Computed values

[PET-OMAD-S+D3(BJ) (machine-learned potential)] BaTeWO6 in P3: elastic constant C44 = 32.15 GPa, Poisson's ratio (Hill average) = 0.287, longitudinal speed of sound in a polycrystal = 3.703 km/s, transverse speed of sound in a polycrystal = 2.026 km/s, elastic Debye temperature = 269.3 K
[DFT (PBEsol)] Al6P5As in C222 (remark: without LO-TO splitting): top optical phonon = 443 cm-1
[r2SCAN+rVV10 with HSE06 band edges] Ag(111) deposited on Sr-terminated orthorhombic perovskite-type SrZrO3(010): electron barrier = 2.62 eV
[r2SCAN+D4] Zr2PTe2 in R-3m: least plasma energy over polarisations = 1.76 eV, ratio of the second-greatest to the greatest of the three principal plasma energies = 1, share of sunlight that a flat surface absorbs = 57 %, plasmonic quality −ε1/ε2 at 633 nm = 0.00, reflectance at 633 nm = 38 %, contrast of the reflectance between polarisations at 633 nm = 14 points
[r2SCAN+U] LiTiMoO4 (lithium titanium molybdenum oxide) in Cmcm: electron density of states mass = 5.6 m_e, effective density of conduction states at 300 K = 3.3e+20 per cm³, distance to the next conduction band of its spin = 0.00 eV, hole mass = 4.6 m_e, hole density of states mass = 6.7 m_e, effective density of valence states at 300 K = 4.4e+20 per cm³
[MACE-MPA-0 (machine-learned potential)] SrHg2In2 in I4/mmm, on the lattice of SrHg2Al2 (remark: without LO-TO splitting): top optical phonon = 178 cm-1
[r2SCAN meta-GGA] Ba2MnSe4 in Fmmm (remark: not the ground state): volume = 28.5 Å³/atom
[r2SCAN meta-GGA] Y3FeSe (yttrium iron selenide) in P21/m: field gradient Vzz (Fe) = -3.97 ×10²¹ V/m², field gradient's asymmetry (Fe) = 0.33, field gradient Vzz (Se) = -4.10 ×10²¹ V/m², field gradient's asymmetry (Se) = 0.91
[r2SCAN meta-GGA] YMnS3 (yttrium manganese sulfide) in Pnma: density = 4.07 g/cm³
[r2SCAN with HSE06 band edges] ordered In1.5Ga0.5O3 in Ia-3, point defect O_i: transition level above valence band (+1/0) = 0.92 eV, transition level below conduction band (+1/0) = 1.82 eV, transition level above valence band (0/-2) = 1.99 eV, transition level below conduction band (0/-2) = 0.76 eV
[r2SCAN+U] Sr2MnHfO6 (strontium manganese hafnium oxide) in I4/m, at 300 K: lattice thermal conductivity within one 100 nm grain (a) = 3.7 W/(m K), lattice thermal conductivity within one 100 nm grain (b) = 3.7 W/(m K), lattice thermal conductivity within one 100 nm grain (c) = 4.0 W/(m K)
[r2SCAN meta-GGA] Ca2Ni4ZnSb3 (calcium nickel zinc antimonide) in P-4m2: nearest neighbours (Ni–Sb) = 2.47 Å, nearest neighbours (Ni–Zn) = 2.48 Å, nearest neighbours (Ca–Sb) = 3.25 Å
[DFT (PBEsol)] Ru2CoAl3 intermetallic in P4/mmm: lowest optical phonon at the zone centre (negative if imaginary) = 134.3 cm⁻¹
[HSE06+SOC] Bi3SbTe6 in R-3m: undoped conductivity over relaxation time (a, 300 K) = 0.40 ×10¹⁸ per Ω m s, undoped conductivity over relaxation time (a, 600 K) = 3.4 ×10¹⁸ per Ω m s, undoped conductivity over relaxation time (a, 900 K) = 8.1 ×10¹⁸ per Ω m s, undoped conductivity over relaxation time (c, 300 K) = 0.10 ×10¹⁸ per Ω m s, undoped conductivity over relaxation time (c, 600 K) = 0.80 ×10¹⁸ per Ω m s, undoped conductivity over relaxation time (c, 900 K) = 2.0 ×10¹⁸ per Ω m s
[BEEF-vdW] H4NI in P4/nmm: volume = 15.3 Å³/atom
[r2SCAN meta-GGA] spinel MgIn2O4 in Fd-3m: electronic permittivity = 3.67, lowest optical vibration = 86 cm⁻¹, highest vibration at Γ, with the longitudinal shift = 617 cm⁻¹, polar coupling factor 1/ε∞ − 1/ε0 = 0.160
[r2SCAN meta-GGA] VRh2Ir in Amm2: states at the Fermi level per eV per atom of its element (V 3d) = 0.40, states at the Fermi level per eV per atom of its element (Rh 4d) = 0.46, states at the Fermi level per eV per atom of its element (Ir 5d) = 0.40
[r2SCAN meta-GGA] BaNi5 intermetallic in P6/mmm: width of hyperbolic range = 0.00 eV, mean interband ε2 from 800 to 2500 nm = 35
[r2SCAN+rVV10] Sr3SnTe4 (strontium tin telluride) in P4/mmm: elastic constant (C11) = 69.8 GPa, elastic constant (C12) = 36.9 GPa, elastic constant (C13) = 9.7 GPa, elastic constant (C33) = 94.6 GPa, elastic constant (C44) = 13.8 GPa, elastic constant (C66) = 44.1 GPa
[r2SCAN meta-GGA] Ca3Ti2O7 in Cmc21, (110) surface, ending in O (out of CaO) over Ca (out of CaO) and O: outer atoms move out from slab middle (O) = -0.25 Å
[r2SCAN+rVV10] Ru(0001) on MgO(110) (rock salt structure): spacing = 2.16 Å
[r2SCAN meta-GGA] Ca2Ni4SiP3 in P4mm: reflectance (450 nm) = 42 %, reflectance (550 nm) = 35 %, reflectance (633 nm) = 38 %, reflectance (650 nm) = 38 %
[r2SCAN shifted to the HSE06 gap] BaS2O7 in P-1: refractive index at 589 nm (at 48° from b) = 1.50, refractive index at 589 nm (at 37° from a) = 1.51, refractive index at 589 nm (at 15° from c) = 1.51
[HSE06 hybrid DFT] corundum (Al2O3), Ca_Al–Y_Al pair: net spin moment (charge +2) = 3 μB, net spin moment (charge +1) = 2 μB, net spin moment (charge 0) = 1 μB, net spin moment (charge -1) = 0 μB
[r2SCAN meta-GGA] La3MoO6 in R-3, neutral Mo vacancy (site 1 of 2), 40-atom cell (remark: not the ground state): computed gap between filled and empty levels = 0.602 eV
[r2SCAN with independent particles and HSE06's gap, where absorption reaches 1 per μm] Ca2SnO4 (calcium tin oxide) in Pbam (remark: by direct transitions alone, 0.18 eV above the indirect gap): photon energy at which absorption reaches 1 per μm = 4.73 eV
[r2SCAN+SOC] ZnIn2Se4 in R3m: valence spin splitting = 0.00 meV, conduction spin splitting = 0.00 meV
[r2SCAN meta-GGA] Y2HfSi (yttrium hafnium silicide) in P4/mbm: net moment = 0.06 μB/atom
[r2SCAN meta-GGA] CaIrGa6 intermetallic in P4/mmm: permittivity at 633 nm (ε1) = -3.7, permittivity at 633 nm (ε2) = 17
[r2SCAN+rVV10] C8H10N2 in P21/c: mean on site force constant (C) = 811 N/m, mean on site force constant (H) = 226 N/m, mean on site force constant (N) = 645 N/m
[r2SCAN meta-GGA] Sr(OH)F in Pmn21: computed least direct gap = 5.27 eV
[r2SCAN meta-GGA] LiPbP3O9 in P-1: rms displacement at 298 K (Li, a) = 0.122 Å, rms displacement at 298 K (Li, b) = 0.137 Å, rms displacement at 298 K (Li, c) = 0.148 Å, rms displacement at 298 K (Pb, a) = 0.102 Å, rms displacement at 298 K (Pb, b) = 0.100 Å, rms displacement at 298 K (Pb, c) = 0.106 Å